DyRhIn5 (space group P4/mmm), (001) surface, ending in 2 In over Rh
functional: DFT (r2SCAN)
work function: 4.10 eV

Sc6SiSe3S2 (space group C2/m), (010) surface, 11.2 Å film
functional: DFT (r2SCAN)
work function: 2.87 eV

Cu3 Fe2 Mg1 O8 (10-11) surface (space group R-3m), terminated by Fe over 3 O
functional: DFT (r2SCAN)
work function: 5.65 eV

TiVAs2 (space group P-3m1), (10-10) surface
functional: DFT (r2SCAN)
work function: 4.88 eV